DFT-r2SCAN predicts that Sr₅In₂P₆ (Pbam) has a r2SCAN band gap without spin-orbit coupling of 0.61 eV.

DFT-r2SCAN gives CsBiZn₂Cl₈ (R-3) a r2SCAN band gap without spin-orbit coupling of 3.79 eV.